Computed values

Q: What does GW (G0W0 from r²SCAN) give for hexagonal Sr2AgPI2 [P63/mmc] (start: r²SCAN)?
A: The calculated band gap is 1.80 eV.

Task: estimate the DD-r²SCANH with spin-orbit coupling result for tetragonal RbNaS [P4/nmm].
Answer: calculated band gap 4.73 eV

Q: What does r2SCAN give for Na3PO4 [P-43m]?
A: The calculated band gap is 3.93 eV.

Task: estimate the PBEsol result for tetragonal YPS4 [I-4] (in the InPS4 lattice).
Answer: calculated band gap 2.09 eV

Q: What does GW (G0W0 from r²SCAN) give for tetragonal Al(OH)F2 [I41/amd]?
A: The calculated band gap is 10.38 eV.

Q: What does r²SCAN+rVV10 give for rhombohedral Li2Ca2S3 [R-3m]?
A: The calculated band gap is 3.31 eV.

Task: estimate the HSE03 result for cubic HfNiGe [F-43m] (-3.6% biaxial strain parallel to (001), zero out-of-plane strain).
Answer: calculated band gap 0.59 eV

Task: estimate the DD-r²SCANH with spin-orbit coupling result for orthorhombic IrSbS [Pmn21].
Answer: calculated band gap 1.12 eV

Q: What does HSE06 give for Cs2IrH5 [P4/mmm]?
A: The calculated band gap is 1.92 eV.

Q: What does r2SCAN give for K2LiLaP2 [P-4m2]?
A: The calculated band gap is 2.05 eV.

Q: What does r²SCAN+rVV10 give for orthorhombic RuOCl2 [Immm]?
A: The calculated band gap is 0.83 eV.

Task: estimate the r²SCAN+rVV10 result for Pt2Zn2SnSb [P-4m2].
Answer: calculated band gap 0.00 eV